{"compound": "orthorhombic CuO2Sr", "method": "r2SCAN meta-GGA", "mean phonon frequency ⟨ω⟩ for Sr atoms [cm⁻¹]": 145, "mean phonon frequency ⟨ω⟩ for Cu atoms [cm⁻¹]": 226, "mean phonon frequency ⟨ω⟩ for O atoms [cm⁻¹]": 373}
{"compound": "CuMgVO4", "space_group": "Cmcm", "system": "Cu on Mg's site, in the growth that favours it most", "method": "r²SCAN with HSE06 band edges", "formation energy (EF = Eg/2) [eV]": 0.17}
{"compound": "ZnGaSnAs3", "space_group": "P2221", "method": "r²SCAN+rVV10", "net spin moment [μ_B/atom]": 0.00}
{"compound": "AlC2GeHf4", "space_group": "P-6m2", "method": "r2SCAN meta-GGA", "elastic stiffness constant C11 [GPa]": 299, "elastic stiffness constant C12 [GPa]": 75.9, "elastic stiffness constant C13 [GPa]": 86.9, "elastic stiffness constant C33 [GPa]": 284, "elastic stiffness constant C44 [GPa]": 116}
{"compound": "OsTc", "space_group": "P-6m2", "system": "recoil-free γ-ray resonance absorption by osmium-189", "method": "r2SCAN meta-GGA", "Os isomer shift relative to a ¹⁸⁹Ir source [mm/s]": -0.93}
{"compound": "grumiplucite (Bi2HgS4)", "space_group": "C2/m", "method": "r²SCAN+rVV10", "net spin moment [μ_B/atom]": 0.00}
{"compound": "MoN3Y", "space_group": "P21/m", "method": "r2SCAN meta-GGA", "enthalpy of formation [eV/atom]": -1.06}
{"compound": "F6K2Ti", "space_group": "Fm-3m", "method": "r²SCAN shifted to the HSE06 gap", "refractive index n (λ → ∞)": 1.49, "ε_inf": 2.21, "refractive index at a wavelength of 589 nm": 1.50, "constringence": 59, "direct optical absorption onset E_onset at 1 μm⁻¹ [eV]": 7.38, "calculated optical absorption onset relative to Eg [eV]": 0.09, "expt.": "F6K2Ti (P-3m1): refractive index 1.475 (at 589 nm)"}
{"compound": "AlGa2Gd3Ge2Ir", "space_group": "Amm2", "method": "r2SCAN meta-GGA", "gallium 4s occupation number per atom": 1.1, "occupied Ga 4s band centre relative to EF [eV]": -7.09, "gallium 4p occupation number per atom": 2.1, "occupied Ga 4p band centre relative to EF [eV]": -3.62, "aluminum 3p occupation number per atom": 2.0, "occupied Al 3p band centre relative to EF [eV]": -3.82}
{"compound": "F6Na3Sb", "space_group": "R3", "method": "SevenNet-l3i5 (machine-learned potential)", "G_VRH [GPa]": 13.98, "Young's modulus (Voigt–Reuss–Hill average) [GPa]": 36.52, "single-crystal elastic constant C11 [GPa]": 58.13, "single-crystal elastic constant C12 [GPa]": 29.50, "single-crystal elastic constant C13 [GPa]": 21.18, "single-crystal elastic constant C33 [GPa]": 35.74}
{"compound": "BaCrO4", "space_group": "Pnma", "system": "gap: HSE06, wavelength: 589, thickness: 500", "method": "r²SCAN with independent particles and HSE06's gap, where absorption reaches 1 per μm", "E(α = 1 μm⁻¹) [eV]": 4.42}
{"compound": "InMg3Se4", "space_group": "P-43m", "method": "r²SCAN+rVV10", "reflectivity at 450 nm [%]": 15, "reflectivity at 550 nm [%]": 14, "reflectivity at 633 nm [%]": 13, "reflectivity at 650 nm [%]": 11}